Computed values

Task: estimate the r2SCAN result for Sr3Cu2Sn7 (Cmmm, no. 65).
Answer: density of states at the Fermi energy including spin-orbit interaction 0.36 per eV per atom

Task: estimate the r2SCAN result for Ca2RhPt2 (Immm, no. 71).
Answer: hyperbolic bandwidth 0.00 eV and average interband ε₂ between 800 and 2500 nm 26